Ba2CuScO4 (No. 123); r2SCAN+rVV10; work of adhesion to Ag(001) by r2SCAN+rVV10: 0.49 J/m²; energy of the interface with Ag(001) by r2SCAN+rVV10: 1.91 J/m²; wetting ratio with Ag(001) by r2SCAN+rVV10: 0.19